First-principles data

Bi3GaZr2 (P-4m2, tetragonal) was studied in r²SCAN, where its energy above the convex hull equals 49 meV/atom, its E_coh per atom equals 3.89 eV/atom, its D(EF) equals 0.40 per eV per atom, its bare linear specific-heat coefficient γb equals 5.58 mJ/(mol K²), its density equals 9.94 g/cc and its formation energy E_f calculated with spin–orbit coupling (SOC) equals -0.359 eV/atom.
In the lab, BaFe4As12 (Im-3) shows a Sommerfeld coefficient of 62 mJ/(mol K²) (filled skutterudite). Within r²SCAN, BaFe4As12 (Im-3) is found to have an energy above the convex hull of 27 meV/atom, an E_coh per atom of 3.50 eV/atom, a D(EF) of 0.04 per eV per atom, a bare linear specific-heat coefficient γb of 1.7 mJ/(mol K²) and a density of 7.07 g/cc.
Ca2LaRh9 (R-3m) was studied in r²SCAN, where its energy above the convex hull equals 17 meV/atom, its E_coh per atom equals 5.15 eV/atom, its D(EF) equals 0.94 per eV per atom, its bare linear specific-heat coefficient γb equals 26.6 mJ/(mol K²) and its density equals 9.07 g/cc.
Within r²SCAN, Au5Pt3 (P2/m, monoclinic) is found to have an energy above the convex hull of 38 meV/atom, an E_coh per atom of 4.23 eV/atom, a D(EF) of 0.39 per eV per atom, a bare linear specific-heat coefficient γb of 7.36 mJ/(mol K²), a density of 19.43 g/cc and a formation energy E_f calculated with spin–orbit coupling (SOC) of 0.036 eV/atom.
Within PBEsol+DMFT, CrB-type vanadium monoboride (VB) is found to have an electronic specific-heat coefficient γ of 1.810 mJ/(mol K²).
Within PET-OMat, harmonic, at constant volume, on a structure that the potential relaxed and DFT didn't, HfMnLaO5 (P31m, trigonal) is found to have a lattice specific heat Cv at 298 K (harmonic phonons, ML potential) of 160.0 J/(mol K).
Within r²SCAN, IrFe3Nb2 (P63/mmc, hexagonal) is found to have an energy above the convex hull of 54 meV/atom, an E_coh per atom of 5.87 eV/atom, a D(EF) of 0.87 per eV per atom, a bare linear specific-heat coefficient γb of 12.30 mJ/(mol K²), a density of 10.57 g/cc and a formation energy E_f calculated with spin–orbit coupling (SOC) of -0.214 eV/atom.
MoAlInO6 (P42nm, tetragonal) was studied in r²SCAN, where its constant-volume heat capacity at 50 K equals 16.2 J/(mol K), its constant-volume heat capacity at 100 K equals 54.0 J/(mol K), its constant-volume heat capacity at 200 K equals 122.4 J/(mol K), its constant-volume heat capacity at 298 K equals 162.0 J/(mol K), its constant-volume heat capacity at 600 K equals 205.2 J/(mol K) and its constant-volume heat capacity at 1000 K equals 216.9 J/(mol K).
Within r²SCAN, glassy Fe60B28Ni12 (remark: a learned potential made the glass) is found to have a vibrational entropy at 300 K of 2.79 k_B per atom and a zero-point energy of 53.8 meV/atom.
Zn9Ag2Ca3 (Immm, orthorhombic) was studied in r²SCAN, where its energy above the convex hull equals 9 meV/atom, its E_coh per atom equals 2.07 eV/atom, its D(EF) equals 0.36 per eV per atom, its bare linear specific-heat coefficient γb equals 12.0 mJ/(mol K²) and its density equals 5.92 g/cc.
HfSc3 (Pmm2, orthorhombic) was studied in r²SCAN, where its energy above the convex hull equals 44 meV/atom, its E_coh per atom equals 4.57 eV/atom, its D(EF) equals 1.18 per eV per atom, its bare linear specific-heat coefficient γb equals 11.12 mJ/(mol K²), its density equals 5.44 g/cc and its formation energy E_f calculated with spin–orbit coupling (SOC) equals 0.039 eV/atom.
Within r²SCAN+rVV10, ScLaTe3 (Pnma, orthorhombic) is found to have a constant-volume heat capacity at 50 K of 61.0 J/(mol K), a constant-volume heat capacity at 100 K of 98.0 J/(mol K), a constant-volume heat capacity at 200 K of 116.5 J/(mol K), a constant-volume heat capacity at 298 K of 121.0 J/(mol K), a constant-volume heat capacity at 600 K of 124.0 J/(mol K) and a constant-volume heat capacity at 1000 K of 124.5 J/(mol K).
AuLaCaTe3 (Cmcm, orthorhombic) was studied in r²SCAN+rVV10, where its lattice vibrational entropy at 50 K equals 61.2 J/(mol K), its lattice vibrational entropy at 100 K equals 135.0 J/(mol K), its lattice vibrational entropy at 200 K equals 229.2 J/(mol K), its lattice vibrational entropy at 298 K equals 287.4 J/(mol K), its lattice vibrational entropy at 600 K equals 390.6 J/(mol K) and its lattice vibrational entropy at 1000 K equals 466.8 J/(mol K).
CaFePdSi2 (I-4m2) was studied in PBEsol+DMFT, where its electronic specific-heat coefficient γ equals 7.540 mJ/(mol K²).
Within r²SCAN, Sc2Zr2BiSb (I4mm) is found to have an energy above the convex hull of 11 meV/atom, an E_coh per atom of 4.75 eV/atom, a D(EF) of 1.06 per eV per atom, a bare linear specific-heat coefficient γb of 14.94 mJ/(mol K²), a density of 7.05 g/cc and a formation energy E_f calculated with spin–orbit coupling (SOC) of -0.687 eV/atom.
Au3Er3Sb4 (I-43d, cubic) was studied in r²SCAN, where its constant-volume heat capacity at 50 K equals 133 J/(mol K), its constant-volume heat capacity at 100 K equals 206 J/(mol K), its constant-volume heat capacity at 200 K equals 237 J/(mol K), its constant-volume heat capacity at 298 K equals 244 J/(mol K), its constant-volume heat capacity at 600 K equals 248 J/(mol K) and its constant-volume heat capacity at 1000 K equals 249 J/(mol K).